First-principles data

calcite-type ferric borate in R-3c, no. 167
functional: PBEsol+DMFT at 600 K with no U on the anions
photon energy at which an insulator's absorption reaches 5 per μm by DMFT: 4.0 eV
absorption coefficient at 633 nm by DMFT: 0.0 per μm
reflectance at 633 nm by DMFT: 9 %
gap of the paramagnet in DMFT's optics: 3.7 eV
solar absorptance of a 200 nm film by DMFT: 0.2 %

VPbO₃ in P4mm, no. 99
functional: r2SCAN+DMFT at 600 K with no U on the anions
photon energy at which an insulator's absorption reaches 5 per μm by DMFT: 3.4 eV
solar absorptance of an insulator's 200 nm film by DMFT: 40 %
absorption coefficient at 633 nm by DMFT: 3.7 per μm
reflectance at 633 nm by DMFT: 19 %